{"compound": "Sr2MgZn(CN2)4", "space_group": "Pban, no. 50", "method": "r2SCANh, of the electrons alone, at long wavelengths", "Δn": 0.420, "refractive index": 1.853}